* Ti$_{3}$Ge (Pm$\bar{3}$m): isotropic Eliashberg theory in r2SCAN isotropic Eliashberg T$_{c}$ 3.0 K